First-principles data

DFT (r2SCAN) predicts that KLiSn [I4/mmm] has an energy above hull of 10 meV/atom, a cohesive energy of 2.24 eV/atom, a states at Fermi level of 0.22 per eV per atom, an unenhanced Sommerfeld coefficient of 1.59 mJ/(mol K²), a density of 2.78 g/cm³ and a formation energy with spin-orbit coupling of -0.351 eV/atom.

DFT (r2SCAN) gives TiNi4Au [No. 216] an energy above hull of 9 meV/atom, a cohesive energy of 4.75 eV/atom, a states at Fermi level of 0.61 per eV per atom, an unenhanced Sommerfeld coefficient of 8.70 mJ/(mol K²), a density of 10.84 g/cm³ and a formation energy with spin-orbit coupling of -0.312 eV/atom.

DFT (r2SCAN) predicts that Zr3MnAl3Si2 [No. 189] has an energy above hull of 98 meV/atom, a cohesive energy of 5.10 eV/atom, a states at Fermi level of 0.70 per eV per atom, an unenhanced Sommerfeld coefficient of 14.85 mJ/(mol K²) and a density of 5.11 g/cm³.

DFT (r2SCAN) predicts that Pd2In2Bi [No. 127] has an energy above hull of 124 meV/atom, a cohesive energy of 3.39 eV/atom, a states at Fermi level of 0.34 per eV per atom, an unenhanced Sommerfeld coefficient of 4.00 mJ/(mol K²), a density of 10.62 g/cm³ and a formation energy with spin-orbit coupling of -0.318 eV/atom.